| formula | symmetry | method | remark | result |
|---|---|---|---|---|
| Rb2VMnF6 | Fm-3m | PBEsol+U | - | volume of the conventional unit cell 598.3 Å³; number of atoms in the cell 40 |
| Ba2TaVS6 | C2/m | r²SCAN | - | volume of the unit cell (Z = 4) 925.2 Å³ |
| SiF4 | C2/c | r²SCAN+D3(BJ) | doubtful | volume of the unit cell 271.4 Å³; number of formula units Z 4 |
| CsAuP | C2/m | r²SCAN+rVV10 | - | unit cell volume (Z = 4) 350.8 Å³ |
| Ti4NbW3Cu4 | Pmm2 | GGA-PBEsol | - | cell volume V (12 atoms) 174.0 Å³ |
| CuSn2SbF8 | P4mm | rev-vdW-DF2 | - | cell volume V 176.5 Å³; number of formula units Z 1; volume per atom 14.71 Å³ |
| Ti3Mo2Rh | P4/mmm | GGA-PBEsol | - | unit cell volume (6 atoms) 89.79 Å³ |
| CdHg4Se2Te3 | I-4m2 | GGA-PBEsol | - | unit-cell volume 642.6 Å³; number of atoms in the cell 20; volume per atom 32.13 Å³ |
| BaAu3Si | I4mm | r²SCAN | - | unit cell volume 226.4 Å³; number of formula units Z 2 |
| MgGaF5 | C2/c | r²SCAN+rVV10 | - | cell volume V 324.8 Å³; number of atoms in the cell 28 |
| LuRhPtAu | Pmmm | HSE | - | conventional cell volume 67.67 Å³; number of formula units Z 1 |
| tetragonal SrC2 | I4/mmm | PET-OMAD-S (machine-learned potential) | - | volume of the unit cell (Z = 2) 110.6 Å³ |